Compound & Space group & Functional & Result \\
\hline
Hg2ZnSeTe2 & I-4m2 & Stillinger-Weber (force field) & cell volume V (12 atoms) 359.8 Å³ \\
ScWPt2 & Amm2 & PBEsol & volume of the conventional unit cell 129.6 Å³; number of formula units Z 2 \\
monoclinic NbTaLi$_2$O$_6$ & C2 & PBE & conventional cell volume 250.8 Å³; number of atoms in the cell 20 \\
Ce2In8Pd & P4/mmm & PBEsol & cell volume 260.3 Å³; number of atoms in the cell 11 \\
Y2TaNbO8 & C2 & r²SCAN & cell volume V 295.1 Å³; number of formula units Z 2 \\
D022 Al$_3$Nb & - & PET-OMAD-S (machine-learned potential) & conventional cell volume 125.2 Å³; number of formula units Z 2 \\
RbIn3I4 & Cmmm & PBEsol & unit-cell volume (Z = 2) 668.5 Å³; volume per atom 41.78 Å³ \\
zinc-blende SiGe & - & r²SCAN & cell volume V 171.7 Å³; number of formula units Z 4 \\
Na2AuAlCl6 & P4/mmm & PET-MAD-S 1.6 (machine-learned potential) & volume of the unit cell (10 atoms) 255.1 Å³ \\
orthorhombic CoReB$_2$ & Amm2 & TM & unit cell volume (8 atoms) 70.98 Å³ \\
orthorhombic Cs$_2$As$_2$P & Fmmm & HSE06 & conventional cell volume 1592 Å³; number of formula units Z 8; volume per atom 39.80 Å³ \\
triclinic Ti$_2$KCs$_5$O$_7$ & P$\bar{1}$ & r²SCAN & cell volume V 698.4 Å³; number of atoms in the cell 30 \\